First-principles data

Crystal	Space group	Theory	Result
MgIn2	Cmcm, no. 63	r²SCAN	unit-cell volume 293.3 Å³; number of formula units Z 4; volume per atom 24.44 Å³
SnTe2	P-3m1	optB88-vdW	volume of the conventional unit cell (3 atoms) 96.00 Å³
OsVO4	I41md	r²SCAN	conventional cell volume 244.8 Å³; number of atoms in the cell 24
ScTiRh2Ge2	Pnma, no. 62	r²SCAN	unit-cell volume (24 atoms) 381.1 Å³
tetragonal perovskite KNbO3	-	LDA	unit-cell volume 62.23 Å³; number of atoms in the cell 5
NiTh5Se4	I4/m	r2SCAN+rVV10	volume of the conventional unit cell (Z = 2) 518.8 Å³
Nb6W5Fe	Immm, no. 71	r²SCAN	unit-cell volume (24 atoms) 396.5 Å³
BaIr2P2	C2/c, no. 15	r²SCAN	unit cell volume (20 atoms) 400.0 Å³
K10N3I	P-6m2, no. 187	PBEsol	cell volume 507.5 Å³; number of atoms in the cell 14; volume per atom 36.25 Å³
Al4B4N4Sb3As	P-6m2, no. 187	PET-MAD-S 1.6+D3(BJ) (machine-learned potential)	volume of the unit cell 283.4 Å³; number of atoms in the cell 16; volume per atom 17.71 Å³
RbTlSbF5	Cm, no. 8	r2SCAN+rVV10	conventional cell volume (16 atoms) 284.6 Å³
xenotime-type ScAsO4	-	LDA	unit cell volume 268.1 Å³; number of formula units Z 4; volume per atom 11.17 Å³
PdIrSe4	P2/m, no. 10	r2SCAN+rVV10	volume of the unit cell 119.3 Å³; number of formula units Z 1; volume per atom 19.88 Å³
Ga4BN4Sb	R3m, no. 160	MACE-MPA-0 (machine-learned potential)	unit cell volume (hexagonal axes, 30 atoms) 401.6 Å³; volume per atom 13.39 Å³
C14H14Br4O5	P-1, no. 2	r2SCAN+rVV10	unit-cell volume (Z = 2) 836.2 Å³
LaSc2InN	P4/mmm, no. 123	r²SCAN	unit-cell volume (5 atoms) 105.9 Å³
BaS2O6	R3, no. 146	SCAN+rVV10	cell volume V (hexagonal axes) 499.0 Å³; number of atoms in the cell 27
Al7N3Sb2As2	P1, no. 1	PBEsol	cell volume V (14 atoms) 242.7 Å³; volume per atom 17.33 Å³
LiCuBi	F-43m, no. 216	PET-OMat-S (machine-learned potential)	unit cell volume 257.0 Å³; number of formula units Z 4
Zr3AuZn2	P4/mmm	r²SCAN	conventional cell volume 113.2 Å³; number of formula units Z 1
ScInAlN3	P3m1, no. 156	PBEsol	unit cell volume 64.25 Å³; number of atoms in the cell 6; volume per atom 10.71 Å³
Al4CS4	Cmc21, no. 36	r²SCAN	unit cell volume (Z = 4) 712.1 Å³; volume per atom 19.78 Å³
ZrTi4C5	I4/m, no. 87	r²SCAN	conventional cell volume 215.4 Å³; number of formula units Z 2
Ni2ZrS4	Cmmm, no. 65	r2SCAN+rVV10	cell volume 240.9 Å³; number of atoms in the cell 14